Task: estimate the HSEsol result for orthorhombic KRbTe2 (Pmc21).
Answer: conventional cell volume 292.7 Å³ and number of formula units Z 2